Calculated properties

We ran PET-OMat-S (machine-learned potential) on Pb$_{2}$SnSeTe$_{2}$ (space group Immm) and found that its unit-cell volume (Z = 2) is 395.4 Å³.
When ScCu$_{2}$GaO$_{4}$ (space group P$\bar{3}$m1) is calculated with PBEsol, the unit cell volume (8 atoms) is 94.32 Å³ and the volume per atom is 11.79 Å³.
When ScLuO$_{3}$ (space group P2$_{1}$/m) is calculated with PBEsol, the cell volume V (10 atoms) is 117.9 Å³ and the volume per atom is 11.79 Å³.
We ran r²SCAN+rVV10 on Gd$_{2}$ZrO$_{5}$ (space group Cmcm) and found that its volume of the conventional unit cell is 513.6 Å³, its number of atoms in the cell is 32 and its volume per atom is 16.05 Å³.